Computed values

Within DFT (r2SCAN), TaW (Fd-3m) is found to have a states at Fermi level with spin-orbit coupling of 0.77 per eV per atom and a cohesive energy with spin-orbit coupling of 7.62 eV/atom. Fe2(HPO3)3 (P63/m) was studied in r²SCAN+U, where its energy above hull equals 65 meV/atom and its density equals 2.81 g/cm³. Within revPBE, MgIn2S4 (Imma) is found to have a bulk modulus of 61 GPa. Within DFT (r2SCAN), ordered Ba0.75Ca0.25Au (P4/mmm) is found to have a theoretical band gap with spin-orbit coupling of 0.00 eV. Within r²SCAN+SOC, Hf2Cr3Ir (P63/mmc) is found to have a spin magnetisation of 0.19 T. Within DFT (r2SCAN), Fe5GaAl2 (I4/mmm) is found to have an interband ε2 (3 eV) of 11 and an interband ε2 (5 eV) of 7.4. Ba2IrTaO6 (Fm-3m) was studied in DFT (r2SCAN), where its electronic permittivity equals 5.99, its ionic permittivity equals 13.1, its refractive index equals 2.45, its birefringence equals 0.000, its reflectance below the gap equals 0.176 and its electronic polarisability equals 19.9 Å³ per formula unit. A random alloy of Ta0.75Nb2.25Sn (Pm-3n) was studied in DFT (r2SCAN), where its energy of formation equals -0.19 eV/atom. Within DFT (r2SCAN), the 121Sb nuclear gamma resonance (NGR) spectrum of Pd12PtSb3 (P4/mmm) is found to have a mean isomer shift against InSb of 0.72 mm/s. RbZnInAs2 (C2/m) was studied in r²SCAN+rVV10, where its electrons per atom (filled shells, In 5p) equals 1.8, its electrons per atom (filled shells, As 4s) equals 1.7, its band centre from the valence band top (filled shells, As 4s) equals -10.36 eV, its electrons per atom (filled shells, As 4p) equals 4.2 and its band centre from the valence band top (filled shells, As 4p) equals -2.34 eV. Within DFT (r2SCAN), the ordered GaAs0.25P0.75(110) surface (P-43m) (terminated by Ga2P2 over Ga2AsP, from the bulk band edges) is found to have a surface ionization energy of 5.39 eV. Within DFT (r2SCAN), Ba6Ca2RuIr3O18 (Cm) is found to have a volume of 14.7 Å³/atom.